trigonal Cs₃O₈P₂Sm (space group P3̄m1) | r2SCAN shifted to the HSE06 gap (remark: 4f levels left out) | direct absorption onset at α = 1 μm⁻¹: 6.64 eV | calculated energy difference ΔE (absorption onset minus band gap): 0.20 eV | direct absorption onset at α = 10 μm⁻¹: 7.17 eV | direct absorption coefficient at 589 nm: 0.00 per μm | ideal solar cell efficiency η (thickness L = 0.5 μm, direct absorption): 0.0 %
tetragonal Al₂Hf₂Pd (space group P4/mbm) | DFT-r2SCAN | interband contribution to ε_2 at 3 eV: 14 | interband contribution to ε_2 at 5 eV: 7.2
rhombohedral Au₂C₃Zr₄ (space group R3̄m) | DFT-r2SCAN | formation energy from the elements: -0.85 eV atom⁻¹
hexagonal Ba₃MgO₉Rh₂ (space group P6₃/mmc), at 300 K | DFT-r2SCAN | median mean free path (MFP) of heat-conducting phonons: 31 nm | median heat-carrier speed: 2.6 km/s | median phonon lifetime (heat-carrying modes): 11 ps